WZ gallium monoarsenide; DFT (r2SCAN); volume of the unit cell (4 atoms) 91.57 Å³
orthorhombic Na2PtSb2 (Cmmm); r2SCAN+rVV10; volume of the unit cell 263.9 Å³; number of atoms in the cell 10
tetragonal PbSn4Te5 (I4/mmm); rSCAN; volume of the unit cell 658.1 Å³; number of formula units Z 2; volume per atom 32.91 Å³
orthorhombic IrNiZn6 (Pmm2); DFT (PBEsol); volume of the unit cell (8 atoms) 104.2 Å³; volume per atom 13.02 Å³
chromium germanium carbide MAX phase; r2SCAN0; volume of the unit cell (8 atoms) 99.28 Å³
tetragonal In2GaAlP4 (I-4); PET-MAD-S 1.6 (machine-learned potential); volume of the unit cell 365.9 Å³; number of formula units Z 2
In2TeS (Ima2); DFT (r2SCAN); volume of the unit cell 477.5 Å³; number of formula units Z 4
orthorhombic Zr12Co5Bi (Immm); DFT (r2SCAN); volume of the unit cell (36 atoms) 717.5 Å³; volume per atom 19.93 Å³
tetragonal Sc3PdO (I4/mcm); DFT (PBEsol); volume of the unit cell (20 atoms) 318.6 Å³; volume per atom 15.93 Å³
CaSrTiZrO6 (F-43m); DFT (PBEsol); volume of the unit cell 508.9 Å³; number of formula units Z 4; volume per atom 12.72 Å³
tetragonal BaAl2ZrO6 (P4/mmm); DFT (PBEsol); volume of the unit cell (Z = 1) 104.5 Å³
orthorhombic PtRh2O4 (Pmmn); DFT (r2SCAN); volume of the unit cell (Z = 2) 162.4 Å³; volume per atom 11.60 Å³
hexagonal scandium(III) nitride (P-6m2); hybrid DFT (HSE06); volume of the unit cell (2 atoms) 23.17 Å³
orthorhombic CsCu3O4 (Cmmm); DFT (r2SCAN); volume of the unit cell (Z = 2) 291.0 Å³
rhombohedral Y3As2 (R-3m); PET-OMat-S (machine-learned potential); volume of the unit cell (hexagonal axes) 418.2 Å³; number of atoms in the cell 15
MnFe3Au2C2 (Pm); DFT (r2SCAN); volume of the unit cell (Z = 1) 93.25 Å³
orthorhombic Sr2P3 (Pnna); DFT (r2SCAN); volume of the unit cell 492.2 Å³; number of atoms in the cell 20; volume per atom 24.61 Å³
orthorhombic SmNiGa4 (Cmcm); DFT (PBE); volume of the unit cell (Z = 4) 425.3 Å³
orthorhombic MgZn4Se4Te (Imm2); DFT (PBEsol); volume of the unit cell 484.2 Å³; number of formula units Z 2
rhombohedral rubidium dichloroiodate (R-3m); DFT (PBEsol); volume of the unit cell (hexagonal axes, Z = 3) 390.1 Å³
monoclinic VZn2CdGa3 (C2/m); r2SCAN+SOC; volume of the unit cell (Z = 2) 232.5 Å³; volume per atom 16.61 Å³
Y3PtNi2 (P4/mmm); DFT (PBEsol); volume of the unit cell (6 atoms) 115.5 Å³
Rb2ClBr (P4/mmm); DFT (PBEsol); volume of the unit cell 125.9 Å³; number of formula units Z 1
cubic PbGe (F-43m); DFT (PBE); volume of the unit cell 265.5 Å³; number of atoms in the cell 8